Simulation summary

Rb2KYbF6 (P21/c, #14) was studied in r²SCAN, where its unit cell volume equals 388.6 Å³ and its number of formula units Z equals 2.
Ga2Se2S3 (C2/m, #12) was studied in r2SCAN+D3(BJ), where its cell volume (14 atoms) equals 318.3 Å³.
Within r²SCAN, Mn2AsP (Pmmn, #59) is found to have a cell volume V (8 atoms) of 127.0 Å³.
Within r2SCAN+U+rVV10, VReBr6 (P-62m) is found to have a cell volume (16 atoms) of 448.0 Å³.
Ag3TeSe4 (C2/m) was studied in PBEsol, where its volume of the conventional unit cell equals 343.5 Å³ and its number of formula units Z equals 2.
rock-salt MgS (Fm-3m) was studied in r2SCAN+rVV10, where its volume of the conventional unit cell (Z = 4) equals 139.8 Å³.
Within r2SCAN+rVV10, AgAs (P212121, #19) is found to have a cell volume of 330.7 Å³ and a number of atoms in the cell of 16.
BaCaSn2O6 (I-42m, #121) was studied in PBE, where its unit cell volume (20 atoms) equals 275.7 Å³ and its volume per atom equals 13.79 Å³.
2H-molybdenum(IV) selenide was studied in RPBE (remark: it relaxed far from the starting structure), where its unit cell volume (6 atoms) equals 169.9 Å³.
Within PBEsol, ScLiIn2 (P4/mmm, #123) is found to have a unit cell volume of 81.39 Å³ and a number of formula units Z of 1.
S (P3121) was studied in PBE+D4, where its unit cell volume equals 68.62 Å³, its number of atoms in the cell equals 3 and its volume per atom equals 22.87 Å³.
HfRu2Cu (P4/mmm, #123) was studied in PBEsol, where its cell volume V (Z = 1) equals 57.58 Å³.
Within LDA, AuIn2 (Fm-3m, #225) is found to have a unit cell volume of 274.9 Å³ and a number of atoms in the cell of 12.
GaBNP (P-6m2) was studied in LDA, where its unit cell volume equals 58.58 Å³ and its number of formula units Z equals 1.
Within PBEsol, InAl3PSb3 (R3m, #160) is found to have a conventional cell volume (hexagonal axes) of 675.6 Å³ and a number of formula units Z of 3.
Within PET-OMAD-S (machine-learned potential), Ga2Al2BP5 (R3m, #160) is found to have a cell volume V (hexagonal axes, Z = 3) of 554.1 Å³.